formula	symmetry	case	functional	remark	result	experiment
TlSmO2	R-3m	-	r2SCAN+rVV10	-	E_f -2.5 eV per atom	-
Ruddlesden–Popper Ca3Mn2O7	Cmc2_1	-	a study of an altermagnet's splitting in HSE06 (with r2SCAN+U's k-mesh correction)	from a coarse k-mesh	average altermagnetic spin splitting (HSE06) 0.017 eV	-
WVC2	R3m	-	PBEsol	-	Debye temperature from elastic wave velocities 366.4 K	-
NaSiBO4	I-4	-	r²SCAN	-	volumetric mass density 2.79 g/cm³; atomisation energy per atom 6.05 eV per atom	-
tetragonal Ba2Zn3Bi4	P4mm	-	r2SCAN+rVV10, from the optical spectrum	-	Drude plasma frequency 4.63 eV	-
SrB2O4	Pbcn	-	r2SCAN+rVV10	-	volumetric mass density 3.41 g/cm³; energy relative to competing phases 26 meV/atom; atomisation energy per atom 6.66 eV per atom	-
CuInSe2 containing 10^18 Cd atoms/cm³, grown at 600 °C, anion richness 1 (0 = anion-poor, 1 = anion-rich) and copper share 0.8	-	-	VASP (PBEsol with hybrid band edges)	a lower limit	log10 dopant solubility [cm^-3] 21.50	-
hexagonal CuAl3	P6_3/mmc	-	PBE	-	atomic volume 15 Å³ per atom	-
rhombohedral IrTe	R-3m	-	r²SCAN	-	volumetric mass density 11.52 g/cm³; energy relative to competing phases 336 meV/atom; atomisation energy per atom 4.62 eV per atom; D(EF) 0.91 per eV per atom	-
monoclinic ZnAl2SiP4	Pc	-	r²SCAN	-	atomic volume 20 Å³ per atom	-
trigonal Li3(CN2)(OCN)	P3m1	-	r²SCAN	-	magnetic moment 0.0 μB per atom	-
hexagonal ZrFe6Ge6	P6/mmm	double counting: fixed, kelvin: 600	PBEsol+DMFT at 600 K with a fixed double counting, paramagnetic	-	Eg (DMFT, paramagnetic) 0.0 eV; correlation-induced mass enhancement calculated with DMFT 2.8; DMFT electronic specific heat coefficient per formula unit 226.3 mJ/(mol K²); largest persistent on-site moment along one axis in the paramagnetic DMFT solution 1.2 μB; maximum DMFT instantaneous local moment √⟨m_z²⟩ 2.04 μB	-
anti-CdCl2-type Cs2O	-	gap: HSE06, wavelength: 589, thickness: 500	PBE with spin-orbit coupling, by independent particles and with the shift to HSE06's gap	-	high-frequency dielectric constant in the independent-particle approximation with spin-orbit coupling 4.24	-
tetragonal Sr2Ge	P4_2/mnm	-	PBE	-	volumetric mass density 3.14 g/cm³; atomisation energy per atom 2.73 eV per atom; D(EF) 0.15 per eV per atom	-
rock-salt ScS	Fm-3m	-	PBEsol	-	magnetic moment 0.0 μB per atom	-
cubic AgBr	F-43m	-	HSEsol	-	magnetic moment 0.0 μB per atom	-
hexagonal BiPO4	-	-	G0W0@r2SCAN (with r2SCAN's spin-orbit coupling added)	-	calculated Eg^dir (G0W0+SOC) 5.99 eV; calculated offset of the smallest direct gap above the band gap in G0W0 with SOC 0.11 eV	-
Zr6CuBi2	P-62m	-	r²SCAN	-	volumetric mass density 8.46 g/cm³; energy relative to competing phases -36 meV/atom; atomisation energy per atom 5.10 eV per atom; D(EF) 0.76 per eV per atom	-
orthorhombic Zr3NiC4	Immm	-	r²SCAN	-	volumetric mass density 6.82 g/cm³; energy relative to competing phases 239 meV/atom; atomisation energy per atom 7.04 eV per atom; D(EF) 0.33 per eV per atom	-
monoclinic RbKGe2Cl6	P2_1/m	-	HSE06	-	calculated Eg (direct) 4.56 eV	-
monoclinic MgPt2Al(001) slab	P2_1	14.9 Å film	r²SCAN	-	surface energy per unit area 1.3 J/m2	-
Nb2MoRu	P4/mmm	-	PBEsol	-	frequency of the lowest Γ-point optical mode (negative values denote imaginary frequencies) 123.4 cm⁻¹; basal-plane resistivity due to electron-phonon scattering at 300 K 12.62 uOhm cm; c-axis resistivity due to electron-phonon scattering at 300 K 14.00 uOhm cm; electron-phonon coupling strength λ 0.255; electronic mean free path at T = 300 K 14.94 nm	-
Fe2SeTe	P-6m2	(11-20) surface, 8.0 Å film	PBE	-	magnetic moment 1.6 μB per atom	-
CdTe	-	+2.4% biaxial strain in the (001) plane	HSE06@PBE	-	calculated minimum vertical band gap 1.270 eV	unstrained CdTe (F-43m): band gap = 1.45 eV (bulk)